Calculated properties

With PET-MAD-S 1.6 (machine-learned potential), we obtain for RhPt₂ (I4₁/amd) a conventional cell volume (Z = 8) of 355.8 Å³.